1. Sn2S3Se in Cm: PBE+D3(BJ) unit cell volume 279.1 Å³, number of formula units Z 2, volume per atom 23.25 Å³
2. Sc2BiSbO8 in Immm: r²SCAN unit cell volume 296.4 Å³, number of atoms in the cell 24
3. La5Sc4Sn4 in I4/m: r²SCAN unit cell volume (Z = 2) 794.8 Å³
4. hcp Ti: SCAN unit-cell volume 34.38 Å³, number of atoms in the cell 2
5. La2Ni2Pd2Zn3Ge3 in P-3m1: PBE volume of the conventional unit cell 218.4 Å³, number of formula units Z 1
6. Hf9Re4Cu in P63/mmc: r²SCAN conventional cell volume (Z = 2) 541.5 Å³
7. CeZnSbO in P4/nmm: PET-OMat-S (machine-learned potential) volume of the conventional unit cell 164.7 Å³, number of atoms in the cell 8
8. CoAu5 in P4/mmm: OFR2 unit cell volume (Z = 1) 97.12 Å³
9. Ir2PtRhAl2 in P4mm: r²SCAN cell volume V (6 atoms) 83.30 Å³
10. ordered Ti0.5Zr0.5Se2 in P-3m1: rev-vdW-DF2 cell volume V 277.7 Å³, number of atoms in the cell 12
11. Sc4Pd2PtAu in R-3m: r²SCAN conventional cell volume (hexagonal axes) 436.8 Å³, number of atoms in the cell 24
12. WMoN2 in P3m1: r²SCAN cell volume V 161.7 Å³, number of formula units Z 4, volume per atom 10.11 Å³
13. GeSi4C5 in I-4: r²SCAN volume of the conventional unit cell 212.6 Å³, number of formula units Z 2, volume per atom 10.63 Å³
14. ICl in Cm: rVV10 volume of the conventional unit cell 295.2 Å³, number of formula units Z 4
15. CsBaBr3 in Cmcm: r2SCAN+rVV10 volume of the conventional unit cell (Z = 4) 833.4 Å³
16. In4BAsSb4 in R-3m: LDA unit cell volume (hexagonal axes) 708.1 Å³, number of atoms in the cell 30, volume per atom 23.60 Å³